DFT results

* CaCrP₂O₇ (P1̄): Boltzmann equation in the hybrid HSE06 ratio of coherences' conductivity κ_C to total lattice thermal conductivity at 600 K (Boltzmann equation, HSE06) 34.80 %, mean ratio of phonon linewidth to phonon frequency at 600 K from the Boltzmann equation with HSE06 force constants 5.13 %